DFT results

With r²SCAN, we obtain for Y6RhPd2 (space group P21/c) an energy above hull of 55 meV/atom, a cohesive energy of 4.85 eV/atom, a states at Fermi level of 0.78 per eV per atom, an unenhanced Sommerfeld coefficient of 16.65 mJ/(mol K²) and a density of 5.81 g/cm³. With r2SCAN+U, we obtain for W3O8 (space group No. 55) a states at Fermi level of 0.07 per eV per atom, an unenhanced Sommerfeld coefficient of 1.8 mJ/(mol K²), a density of 8.07 g/cm³ and a states at Fermi level with spin-orbit coupling of 0.07 per eV per atom. With PBEsol+DMFT, we obtain for Y3Rh2NiIn3 (space group No. 189) an electronic heat capacity coefficient γ of 11.988 mJ/(mol K²). With r2SCAN+rVV10, we obtain for SrThBr6 (space group No. 51) a vibrational entropy (50 K) of 59.2 J/(mol K), a vibrational entropy (100 K) of 151.2 J/(mol K), a vibrational entropy (200 K) of 274.4 J/(mol K), a vibrational entropy (298 K) of 351.2 J/(mol K), a vibrational entropy (600 K) of 488.8 J/(mol K) and a vibrational entropy (1000 K) of 590.4 J/(mol K). With first-order quasi-harmonic phonons in HSE06 (with r2SCAN's k-mesh correction), we obtain for Cu8Ge (space group No. 139) a mean linear thermal expansion at 300 K by HSE06 of 19.2 10⁻⁶/K, a mean Grüneisen parameter at 300 K by HSE06 of 2.20, a thermal pressure coefficient at 300 K by HSE06 of 7.08 MPa/K, a Reuss bulk modulus at 300 K by HSE06 of 116.1 GPa, a heat capacity at constant pressure at 300 K by HSE06 of 224.1 J/(mol K) and a volume at 300 K with vibrations by HSE06 of 12.54 Å³ per atom. Calculations on Mg5MnSe6 (space group No. 12) with r²SCAN yield a vibrational entropy (50 K) of 35 J/(mol K), a vibrational entropy (100 K) of 133 J/(mol K), a vibrational entropy (200 K) of 296 J/(mol K), a vibrational entropy (298 K) of 407 J/(mol K), a vibrational entropy (600 K) of 610 J/(mol K) and a vibrational entropy (1000 K) of 762 J/(mol K). With PET-OMat, harmonic, on a structure that the potential relaxed and DFT didn't, we obtain for MnCo2CuInSi (space group No. 156) a ratio of the lowest phonon gap's upper edge to its lower (1 if there is no gap) by a learned potential of 1, a zero-point energy by a learned potential of 36.7 meV per atom and a vibrational entropy at 298 K by a learned potential of 181.2 J/(mol K). With r²SCAN, we obtain for La4Pt3Zn (space group Pmm2) an energy above hull of 15 meV/atom, a cohesive energy of 5.31 eV/atom, a states at Fermi level of 0.80 per eV per atom, an unenhanced Sommerfeld coefficient of 15.12 mJ/(mol K²), a density of 9.68 g/cm³ and a formation energy with spin-orbit coupling of -1.008 eV/atom. With r²SCAN, we obtain for BaCa3Pd (space group No. 221) an energy above hull of 21 meV/atom, a cohesive energy of 2.79 eV/atom, a states at Fermi level of 0.75 per eV per atom, an unenhanced Sommerfeld coefficient of 8.85 mJ/(mol K²) and a density of 3.09 g/cm³. Calculations on Sr4P (space group No. 221) with r2SCAN+rVV10 yield an energy above hull of 100 meV/atom, a cohesive energy of 2.81 eV/atom, a states at Fermi level of 0.61 per eV per atom, an unenhanced Sommerfeld coefficient of 7.15 mJ/(mol K²) and a density of 2.82 g/cm³. With r²SCAN, we obtain for Ti5ZnSb2 (space group No. 140) an energy above hull of 0.0 meV/atom, a cohesive energy of 4.25 eV/atom, a states at Fermi level of 0.69 per eV per atom, an unenhanced Sommerfeld coefficient of 13.04 mJ/(mol K²), a density of 6.48 g/cm³ and a formation energy with spin-orbit coupling of -0.502 eV/atom. Calculations on KHg2F5 (space group No. 14) (element: F) with PET-MAD, harmonic, at constant volume, on a structure that the potential relaxed and DFT didn't yield a harmonic heat capacity at 298 K by a learned potential of 184.8 J/(mol K). With r²SCAN, we obtain for K2NaRuF6 (space group P21/c) an isochoric heat capacity (50 K) of 63 J/(mol K), an isochoric heat capacity (100 K) of 131 J/(mol K), an isochoric heat capacity (200 K) of 193 J/(mol K), an isochoric heat capacity (298 K) of 218 J/(mol K), an isochoric heat capacity (600 K) of 240 J/(mol K) and an isochoric heat capacity (1000 K) of 246 J/(mol K). With r²SCAN, we obtain for LaYPt (space group P4/nmm) an energy above hull of 39 meV/atom, a cohesive energy of 5.50 eV/atom, a states at Fermi level of 1.12 per eV per atom, an unenhanced Sommerfeld coefficient of 7.92 mJ/(mol K²), a density of 8.37 g/cm³ and a formation energy with spin-orbit coupling of -0.913 eV/atom. Calculations on NbZn2 (space group I4/mmm) with PBEsol+DMFT yield an electronic heat capacity coefficient γ of 2.259 mJ/(mol K²). With r²SCAN, we obtain for MgZn2S3 (space group No. 36) a vibrational entropy (50 K) of 15.6 J/(mol K), a vibrational entropy (100 K) of 50.4 J/(mol K), a vibrational entropy (200 K) of 117.6 J/(mol K), a vibrational entropy (298 K) of 168.0 J/(mol K), a vibrational entropy (600 K) of 266.4 J/(mol K) and a vibrational entropy (1000 K) of 342.0 J/(mol K). With r2SCAN+rVV10, we obtain for AgCuSe2 (space group No. 71) an energy above hull of 98 meV/atom, a cohesive energy of 3.23 eV/atom, a states at Fermi level of 0.30 per eV per atom, an unenhanced Sommerfeld coefficient of 2.84 mJ/(mol K²) and a density of 6.64 g/cm³. With PBEsol+DMFT, we obtain for CoGeSi (space group No. 216) an electronic heat capacity coefficient γ of 3.573 mJ/(mol K²). Calculations on VW4Mo3 (space group Immm) with r²SCAN yield an energy above hull of 6 meV/atom, a cohesive energy of 6.74 eV/atom, a states at Fermi level of 0.43 per eV per atom, an unenhanced Sommerfeld coefficient of 8.08 mJ/(mol K²), a density of 14.42 g/cm³ and a formation energy with spin-orbit coupling of -0.048 eV/atom. Calculations on Sr7Y6SF30 (space group No. 148) with r²SCAN yield a vibrational entropy (50 K) of 79 J/(mol K), a vibrational entropy (100 K) of 299 J/(mol K), a vibrational entropy (200 K) of 766 J/(mol K), a vibrational entropy (298 K) of 1131 J/(mol K), a vibrational entropy (600 K) of 1848 J/(mol K) and a vibrational entropy (1000 K) of 2394 J/(mol K). Calculations on Ti3Te4 (space group R-3m) with PBEsol+DMFT yield an electronic heat capacity coefficient γ of 66.080 mJ/(mol K²). Calculations on a-Fe68Ta6B26 with r²SCAN (remark: a learned potential made the glass) yield a vibrational entropy at 300 K of 2.87 k_B per atom and a zero-point energy of 52.4 meV/atom. With PBEsol+DMFT, we obtain for PtV2Te6 (space group C2/m) an electronic heat capacity coefficient γ of 30.051 mJ/(mol K²). Calculations on melt-quenched amorphous 59.4SnO2-21.2In2O3-19.4GeO2 (mol%) with r2SCAN+rVV10 (remark: a learned potential made the glass) yield a vibrational entropy at 300 K of 2.42 k_B per atom and a zero-point energy of 68.1 meV/atom.